Simulation summary

With r2SCAN+rVV10, we obtain for Ba4AgHgSnSb (P4/mmm) a unit cell volume (Z = 1) of 287.4 Å³ and a volume per atom of 35.93 Å³.

Calculations on HfTiOs2 (Fm-3m) with r²SCAN yield a unit cell volume of 254.1 Å³ and a number of formula units Z of 4.

With LDA, we obtain for Ga3AlN2Sb2 (Cm) a unit cell volume of 305.2 Å³, a number of formula units Z of 2 and a volume per atom of 19.07 Å³.

With PBEsol, we obtain for RbKCaSnO4 (P2/m) a unit cell volume of 121.5 Å³ and a number of atoms in the cell of 8.

With PBEsol, we obtain for CsKNaAs (P-3m1) a unit cell volume of 283.6 Å³ and a number of formula units Z of 2.

With r²SCAN, we obtain for Na2BeSnS4 (I-4) a unit cell volume (Z = 2) of 359.7 Å³.

With PBEsol, we obtain for Y3IrO7 (C2221) (remark: not the ground state) a unit cell volume (44 atoms) of 561.5 Å³.

Calculations on NiV2O6 (Pmma) with HSE06 yield a unit cell volume (18 atoms) of 233.6 Å³.

Calculations on NiAs-type NiTe (P63/mmc) with r2SCAN+rVV10 yield a unit cell volume (4 atoms) of 72.04 Å³ and a volume per atom of 18.01 Å³.

With r²SCAN, we obtain for CsNb3S6 (P-31m) a unit cell volume (10 atoms) of 268.0 Å³.

Calculations on IrCuAl3 (P3m1) with PBE yield a unit cell volume of 77.95 Å³, a number of atoms in the cell of 5 and a volume per atom of 15.59 Å³.

Calculations on FrCr5Te8 (C2/m) with r2SCAN+rVV10 yield a unit cell volume of 775.6 Å³, a number of atoms in the cell of 28 and a volume per atom of 27.70 Å³.